DFT results

Q: What does r²SCAN give for NiZn2Al [P4/mmm]?
A: The total magnetic moment per formula unit is 0.00 μB.

Q: What does LDA give for TiTaCo6 [P4/mmm]?
A: The net magnetic moment is 0.00 μB per formula unit.

Q: What does GGA-PBE give for VO2 [Pnma]?
A: The magnetic moment per formula unit is 1.00 μB.

Task: estimate the r²SCAN result for Ti2VC3 [Immm].
Answer: net magnetic moment 0.00 μB/formula unit

Q: What does BEEF-vdW give for Sc2Co9Ga [P4/mmm] (remark: another spin order may be lower)?
A: The total spin moment is 11.09 μB per formula unit.

Task: estimate the MS-B86bl result for MnIrNiAl [Pmmm] (remark: doubtful: it relaxed to a cell whose proportions differ from the given one's by over 8%; another spin order may be lower).
Answer: total spin moment 4.62 μB per formula unit

Q: What does r²SCAN give for LiTi3N4 [R-3m]?
A: The magnetic moment is 0.00 μB per formula unit.

Q: What does r2SCAN+rVV10 give for Zr3Pt3As4 [I-43d]?
A: The total spin moment per formula unit is 0.00 μB.

Q: What does MS2 give for NaMo2O4 [I41/amd]?
A: The net magnetic moment is 0.00 μB per formula unit.

Q: What does r2SCAN+rVV10 give for La2PtSe2 [Pnma]?
A: The total magnetic moment per formula unit is 0.00 μB.

Q: What does HSE06 give for La8TaV7O32 [P1]?
A: The magnetic moment is 0.00 μB per formula unit.

Q: What does GGA-PBEsol give for BaIrSi [Cmce]?
A: The net moment per formula unit is 0.00 μB.

Task: estimate the r²SCAN result for VCrGe2 [Fm-3m].
Answer: magnetic moment 0.70 μB/formula unit

Task: estimate the r²SCAN result for Li3FeN2 [P2_1/m].
Answer: net moment per formula unit 0.00 μB

Task: estimate the r²SCAN result for PdAg4 [C2/m].
Answer: magnetic moment per formula unit 0.00 μB

Q: What does r2SCAN+D3(BJ) give for Nb2WVS8 [Pmm2] (remark: doubtful; another spin order may be lower)?
A: The net moment is 2.34 μB per formula unit.

Task: estimate the r²SCAN result for CaMgPb4H2 [P4mm].
Answer: total magnetic moment 0.00 μB per formula unit

Q: What does GGA-PBEsol give for TiRhCo4 [F-43m]?
A: The magnetic moment is 6.10 μB per formula unit.

Task: estimate the r2SCAN+rVV10 result for Ba2MnScTe5 [Cmc2_1].
Answer: total spin moment 4.00 μB per formula unit

Q: What does r²SCAN give for NdZrSb [I4/mmm] (remark: 4f moments left out)?
A: The magnetic moment is 0.42 μB/formula unit.

Task: estimate the AM05 result for Pt4NiCo5 [Cmmm] (remark: another spin order may be lower).
Answer: magnetic moment 11.33 μB per formula unit

Q: What does r²SCAN give for Mg4Ir2B3 [C2/m]?
A: The magnetic moment per formula unit is 0.00 μB.

Q: What does r2SCAN+rVV10 give for CuZrSbO5 [P2_1/c]?
A: The magnetic moment is 0.00 μB per formula unit.

Task: estimate the HSE06+D3 result for K2LiBi [P6_3/mmc].
Answer: magnetic moment 0.00 μB/formula unit

Q: What does r²SCAN give for CaY2Zn2 [P4/mbm]?
A: The total spin moment is 0.00 μB/formula unit.

Q: What does r²SCAN give for Y2CrGaC [P4/mmm]?
A: The magnetic moment is 0.00 μB/formula unit.

Q: What does r²SCAN give for Ag6GaGe [P-6m2]?
A: The magnetic moment is 0.00 μB/formula unit.

Q: What does GGA-PBEsol give for PdNi [C2/m]?
A: The total spin moment is 1.06 μB/formula unit.

Q: What does r2SCAN+U give for VSi(PO4)2 [Pccn]?
A: The magnetic moment is 0.00 μB/formula unit.

Q: What does r²SCAN give for NaSr2ScSe4 [Cmmm]?
A: The net magnetic moment is 0.00 μB per formula unit.

Task: estimate the GGA-PBEsol result for Fe3Pt4Ni2 [C2/m].
Answer: total magnetic moment per formula unit 11.11 μB

Q: What does r2SCAN+rVV10 give for shandite Ni3Sn2S2?
A: The net magnetic moment is 0.00 μB/formula unit.